DFT results

CaCoRuO$_6$ in P312, #149 was studied in r2SCAN+U, where its elastic tensor component C$_{11}$ equals 252 GPa, its elastic tensor component C$_{12}$ equals 132 GPa, its elastic tensor component C$_{13}$ equals 64.4 GPa, its elastic tensor component C$_{33}$ equals 115 GPa, its elastic tensor component C$_{44}$ equals 42.9 GPa and its elastic tensor component C$_{15}$ equals -16.0 GPa.
Within r2SCAN, HfCoNiGa in F-43m, #216 is found to have an elastic tensor component C$_{11}$ of 247 GPa, an elastic tensor component C$_{12}$ of 132 GPa and an elastic tensor component C$_{44}$ of 108 GPa.